Computed values

ZnTi3 in P63/mmc was studied in r2SCAN, where its lowest Γ-point phonon frequency excluding acoustic modes (imaginary reported as negative) equals 121.0 cm⁻¹.